DFT results

[r2SCAN meta-GGA] Co2Nb2Mg (space group P4/mbm): net moment per formula unit = 0.00 μB
[r2SCAN meta-GGA] Th3YC4 (space group Pm-3m): net magnetisation per formula unit = 0.00 Bohr magnetons
[r2SCAN meta-GGA] GaNi3Nb2 (space group P6_3/mmc): total spin moment = 2.62 μB/formula unit
[HSE06 hybrid DFT] ZnLi4TeO6 (space group C2/m): net magnetic moment = 0.00 μB/formula unit
[r2SCAN+rVV10] orthorhombic CuGeO3 (space group Pmma): net moment per formula unit = 0.00 μB
[r2SCAN meta-GGA] In24MoSi23O72 (space group C2) (remark: the magnetic order is undecided): magnetic moment per formula unit = 2.00 μB
[r2SCAN meta-GGA] divanadium nitride (space group Pnnm): magnetic moment = 0.00 μB per formula unit
[r2SCAN meta-GGA] Lu2TeO6 (space group P321): total magnetic moment per formula unit = 0.00 μB